Computed values

According to DFT (PBEsol), GeSi7 (Pm) has a unit cell volume (8 atoms) of 162.6 Å³. At the DFT (PBEsol) level, rhombohedral La₂Rh₃Au (R3̄m, No. 166) shows a cell volume V (hexagonal axes) of 339.5 Å³ and a number of atoms in the cell of 18.